Calculated properties

NaHF₂ in Pnnm, orthorhombic by PBEsol, harmonic → top of the phonon spectrum by PBEsol 2090 cm⁻¹, most imaginary phonon (negative, or 0 if there is none) by PBEsol 0 cm⁻¹, lowest optical phonon at Γ (negative if imaginary) by PBEsol 76 cm⁻¹, harmonic heat capacity at 298 K by PBEsol 68.4 J/(mol K) [lab value: NaHF2 (R-3m): heat capacity 75 J/(mol K) (298 K)]
actinium antimonide AcSb in Fm-3m, cubic by PBEsol, harmonic → top of the phonon spectrum by PBEsol 125 cm⁻¹, most imaginary phonon (negative, or 0 if there is none) by PBEsol 0 cm⁻¹, lowest optical phonon at Γ (negative if imaginary) by PBEsol 103 cm⁻¹, harmonic heat capacity at 298 K by PBEsol 49.0 J/(mol K), mean frequency of Sb's vibrations by PBEsol 101 cm⁻¹, root-mean-square displacement of Sb along one axis at 298 K by PBEsol 0.098 Å